r2SCAN meta-GGA run on Ba3TiMoO8 (space group R3m) finished: largest purely electronic Pockels coefficient rel = 0.63 pm/V